Computed values

## Mg$_4$ZrN$_4$ (#2), vacant N site ($\mathrm{Va_{N}}$), 2i site at (0.02, 0.32, 0.88)
r²SCAN with HSE06 band edges results
remark: further charges may be stable
trap level E$_t$ − E$_v$ (+3/+2): 1.14 eV
trap depth E$_c$ − E$_t$ (+3/+2): 1.27 eV
trap level E$_t$ − E$_v$ (+2/+1): 1.26 eV
trap depth E$_c$ − E$_t$ (+2/+1): 1.15 eV
trap level E$_t$ − E$_v$ (+1/0): 2.38 eV
trap depth E$_c$ − E$_t$ (+1/0): 0.03 eV

## Ta5VAu2 (P-4m2)
r2SCAN results
net spin moment: 0.27 μB/atom

## 3R-MoSe$_2$ (#160)
rev-vdW-DF2 results
mean atomic volume: 20.5 Å³ per atom

## ordered Hf$_{0.5}$Zr$_{0.5}$Ag (#99)
r2SCAN results
mean atomic volume: 19.7 Å³ per atom

## Rb$_2$TeO$_3$ (#150), biaxial ε$_∥$ = -0.75%, (0001) plane
r2SCAN results
remark: without LO-TO splitting
ω$_{max}$(Γ): 772 cm⁻¹

## Ta$_2$Nb$_4$In$_3$C$_3$ (#15)
r2SCAN results
Ta-5d N(E$_F$) per eV per Ta atom: 0.61
Nb-4d N(E$_F$) per eV per Nb atom: 0.76
In-5s N(E$_F$) per eV per In atom: 0.004
In-5p N(E$_F$) per eV per In atom: 0.13
C-2p N(E$_F$) per eV per C atom: 0.063

## Au$_2$N$_2$C$_2$SO (#6), in the Ag$_2$N$_2$C$_2$SO lattice
rVV10 results
min. optical phonon freq. at Γ (imag. as negative): 56.15 cm⁻¹

## Rb2GeBr2Cl4 (I4/mmm)
r²SCAN+rVV10 results
mean Bader basin volume V$_{Bader}$ of Rb: 27.0 Å^3
mean Bader basin volume V$_{Bader}$ of Ge: 9.5 Å^3
mean Bader basin volume V$_{Bader}$ of Br: 34.4 Å^3
mean Bader basin volume V$_{Bader}$ of Cl: 29.9 Å^3

## KPb$_2$IrO$_6$ (#58)
r2SCAN results
mean Bader basin volume V$_{Bader}$ of K: 18.5 Å^3
mean Bader basin volume V$_{Bader}$ of Pb: 19.9 Å^3
mean Bader basin volume V$_{Bader}$ of Ir: 11.0 Å^3
mean Bader basin volume V$_{Bader}$ of O: 13.4 Å^3

## Rb3Ce3ZrSe8 (R-3m)
r²SCAN+rVV10 results
magnetic moment at the Ce site: 1.01 Bohr magnetons

## K$_3$MoO$_4$ (#31)
r²SCAN+U results
magnetic moment at the Mo site: 0.41 Bohr magnetons

## Y$_2$Ni$_2$Zn (#15)
r2SCAN results
optical dielectric constant (real part, 633 nm): -4.2
optical dielectric constant (imaginary part, 633 nm): 19

## Sr$_3$YPd$_8$ (#160)
r2SCAN results
ε$_2$^inter(0.5 eV): 27
ε$_2$^inter(0.75 eV): 30
ε$_2$^inter(1 eV): 31
ε$_2$^inter(1.25 eV): 27
ε$_2$^inter(1.5 eV): 25
ε$_2$^inter(2 eV): 20

## Pd5Zn (R32)
r2SCAN results
colour parameter L*: 82
CIELAB a*: 1
yellowness (b*): 3
C*$_{ab}$: 3

## Ti$_2$WZn (#123)
r2SCAN results
product of resistivity and electron mean free path along the least favourable axis: 14.7 ×10⁻¹⁶ Ω m²

## Sc3RuB7 (Cmcm)
r2SCAN results
product of resistivity and electron mean free path along the least favourable axis: 42.9 ×10⁻¹⁶ Ω m²

## Al2GeSe (I-42d)
derived from G0W0 from HSE06 results
one-shot GW bandgap correction ΔE$_g$ on top of HSE06: 0.42 eV

## CaMg2Pd (Cmcm)
r2SCAN results
d$_{NN}$(Mg–Pd): 2.76 Å
d$_{NN}$(Ca–Pd): 3.05 Å

## Pr$_4$NS$_3$Cl$_3$ (#186)
r²SCAN shifted to the HSE06 gap results
index of refraction at 589 nm for light polarized perpendicular to the c-axis: 2.38
refractive index for 589 nm light polarised parallel to the c-axis: 2.44

## BaCd$_2$AsP (#156)
r2SCAN results
r2SCAN gap without SOC: 0.93 eV

## YNb2Fe9 (R-3m)
r2SCAN results
formation energy per atom: -0.01 eV/atom

## ordered Hg$_{0.5}$Zn$_{0.5}$Te (#122), (001)-oriented surface, terminated by Hg (out of HgZn) over 2 Te, from the bulk band edges
r²SCAN+rVV10 results
surface electron affinity (EA): 4.40 eV

## lacunar spinel GaNb$_4$Se$_8$, neutral vacant Ga site ($\mathrm{Va_{Ga}}$), Ga-rich growth conditions
r2SCAN results
remark: Another defect let the crystal relax to a form that is 10 meV per atom lower, so the crystal is unstable at 0 K
defect formation energy without geometry optimisation: 1.99 eV

## Cs$_3$Fe$_2$Cl$_8$ (#12)
r²SCAN+U+rVV10 results
net spin moment: 0.69 μB/atom

## anhydrite (CaSO4) (Cmcm), Mg on Ca's site, in the growth that favours it most
r²SCAN with HSE06 band edges results
defect formation energy of the 0 charge state for E$_F$ at the valence band edge: 0.73 eV
defect formation energy of the -1 charge state for E$_F$ at the valence band edge: 7.89 eV
defect formation energy of the -2 charge state for E$_F$ at the valence band edge: 13.29 eV

## Pd (111) [Fm$\bar{3}$m]/CuI (110) [F$\bar{4}$3m] stack
r²SCAN+rVV10 with HSE06 band edges results
remark: this method failed a lab check: a barrier's change between two metals on one substrate
electron Schottky barrier: 1.86 eV
hole Schottky barrier: 0.694 eV

## KBS2O8 (P4/ncc)
r2SCAN results
d$_{NN}$(S–O): 1.43 Å
d$_{NN}$(B–O): 1.47 Å
d$_{NN}$(K–O): 2.79 Å

## Sr$_3$AlHO$_4$ (#140)
r²SCAN+rVV10 results
mean atomic volume: 13.9 Å³ per atom

## Mg3MnNi2 (Fd-3m), (100) surface, ending in 2 Mn over 2 Ni and, on the other side, ending in 2 Ni over Mg
r2SCAN results
average surface formation energy: 1.42 J/m²
half the trace of the mean surface stress tensor (tensile positive): 0.5 N/m

## C$_3$H$_4$CuN$_3$S (#14)
r²SCAN+rVV10 results
calculated band gap energy E$_g$ of the free-standing monolayer: 2.43 eV
calculated monolayer direct band gap: 2.46 eV

## La$_2$InGaO$_6$ (#14)
r2SCAN results
b-axis hole effective mass: 2.7 m₀
hole effective mass at 5° from [10$\bar{1}$]: 3.5 m₀
m$_h$ at 25° to the (100) plane normal: 4.4 m₀

## layered perovskite La$_2$Ti$_2$O$_7$ (#4), T/K = 300
r2SCAN results
κ$_L$,a: 2.4 W m-1 K-1
lattice thermal conductivity along the b axis: 2.2 W m-1 K-1
κ$_L$ along c: 1.1 W m-1 K-1